Simulation summary

Formula, Space group, Method, Cell volume (Z = 2) [Å³]
TlLi2SbO4, I-42m, PBEsol, 226.9